Calculated properties

r²SCAN+rVV10 run on HgIn₄Te₃ (mercury indium telluride) (P2/c) finished: unit-cell volume (Z = 2) = 469.8 Å³, volume per atom = 29.36 Å³
r2SCAN run on SnGe₂Si₂ (Imm2) finished: volume of the conventional unit cell = 477.6 Å³, number of atoms in the cell = 20
r2SCAN run on intermetallic PdHg₂Pb₂ (P4/mnc) finished: conventional cell volume (20 atoms) = 504.0 Å³, volume per atom = 25.20 Å³
PBEsol run on intermetallic Hf₇Ir (I4/mmm) finished: unit-cell volume (16 atoms) = 319.6 Å³
r2SCAN run on intermetallic La₁₂Ni₆Au (Im3̄) finished: unit cell volume (Z = 2) = 1030 Å³, volume per atom = 27.10 Å³
r2SCAN run on Cs₂WO₄ (cesium tungsten oxide) (Pnma) finished: unit-cell volume = 657.4 Å³, number of atoms in the cell = 28
r2SCAN run on YPdAl3 (Pnma) finished: unit-cell volume = 375.4 Å³, number of formula units Z = 4
PBEsol run on HfZrTiO₆ (hafnium zirconium titanium oxide) (P3m1) finished: volume of the unit cell = 91.63 Å³, number of atoms in the cell = 9
r²SCAN+D4 run on C₃H₃N₃Cl₄ (P1) finished: volume of the conventional unit cell (Z = 1) = 195.9 Å³
PBEsol run on K2AuI3Br2 (P-1) finished: volume of the unit cell = 297.4 Å³, number of atoms in the cell = 8
r2SCAN run on ReCoP (rhenium cobalt phosphide) (Pnma) finished: cell volume = 140.6 Å³, number of formula units Z = 4, volume per atom = 11.72 Å³
EAM (force field) run on Mg (Fm-3m) finished: volume of the unit cell (4 atoms) = 92.54 Å³
PBEsol run on LaH₂F (P6/mmm) finished: unit cell volume (4 atoms) = 68.59 Å³
MACE-MPA-0 (machine-learned potential) run on In₂Al₂NP₂As (Pm) finished: cell volume = 167.8 Å³, number of formula units Z = 1
r²SCAN+SOC run on Sc4Au3In (R-3m) finished: unit-cell volume (hexagonal axes, Z = 3) = 479.2 Å³, volume per atom = 19.97 Å³
PBE run on Al₂Ga₂SbAs₃ (Cm) finished: unit cell volume (16 atoms) = 402.2 Å³